## beryl (Be3Al2Si6O18)
r²SCAN results
mean vibrational wavenumber of the Be sublattice: 638 cm-1
mean vibrational wavenumber of the Al sublattice: 414 cm-1
mean vibrational wavenumber of the Si sublattice: 622 cm-1
mean vibrational wavenumber of the O sublattice: 543 cm-1

## Mg8Pt4B [Fd-3m, No. 227]
r²SCAN results
mean vibrational wavenumber of the Mg sublattice: 224 cm-1
mean vibrational wavenumber of the Pt sublattice: 91 cm-1
mean vibrational wavenumber of the B sublattice: 482 cm-1